Computed values

Calculations on V2O5 (space group C2/m) with r²SCAN+rVV10 yield a formation energy of -2.5 eV/atom. In experiments on V2O5 (Pmmn), the formation enthalpy is -370.6 kcal/mol (298.15 K). Calculations on a Ba_K center in potassium lithium aluminum hydride K₂LiAlH₆ (space group R-3m) (6c site at fractional coordinates (0, 0, 0.13), chemical potentials from the compound's predicted decomposition products) with r²SCAN with HSE06 band edges yield a formation energy with Fermi level at valence band top (charge +1) of -2.06 eV and a formation energy with Fermi level at valence band top (charge 0) of 1.53 eV. With r²SCAN+rVV10, we obtain for Mg4ZnO4(OH)2 (space group P-3m1) an energy above hull of 27 meV/atom, a cohesive energy of 4.72 eV/atom and a density of 3.78 g/cm³. Calculations on red lead (Pb₃O₄) with r²SCAN shifted to the HSE06 gap yield a calculated onset above band gap of 0.09 eV, an onset of direct absorption at 10 per μm of 3.69 eV, a direct absorption at 589 nm of 0.00 per μm and an efficiency of an ideal solar cell 0.5 μm thick by direct absorption of 17.5 %. Calculations on 2H-WTe2 (space group P63/mmc) with r²SCAN+rVV10 yield a density of 9.46 g/cm³, an energy above competing phases of 30 meV/atom and a cohesive energy of 4.55 eV/atom. As measured, WTe2 (orthorhombic, Pmn21) has a density of 9.43 g/cm³ (298 K). With DFT-r2SCAN, we obtain for intermetallic FeNi₁₄Ir (space group Amm2) a plasma frequency of 4.48 eV, a rms Fermi velocity of 2.90 ×10⁵ m/s, a resistivity times mean free path of 9.58 ×10⁻¹⁶ Ω m², a lowest plasma frequency of 4.07 eV, a highest plasma frequency of 4.71 eV and a resistivity times mean free path along best axis of 8.33 ×10⁻¹⁶ Ω m². Calculations on the hafnium nickel gallium nitride Hf₄NiGaN₂ (space group P-6m2) with mBEEF yield a density of states within about 0.2 eV of the Fermi level of 0.583 states/eV per atom. With DFT-r2SCAN, we obtain for a neutral V_Sc center (next to 3 As, 2 S and 1 Se) in Sc₆As₃SeS₂ (space group C2/m) (cell size N_atoms = 36) a density of states within about 0.4 eV of the Fermi level of 0.316 states/eV per atom.